{"formula": "SiO2", "sg": "Cc", "case": "(010) surface, 13.2 Å film", "xc": "DFT (LDA)", "surface EA [eV]": 5.38, "measured": "SiO2 (amorphous): surface electron affinity 0.9 eV (298 K)"}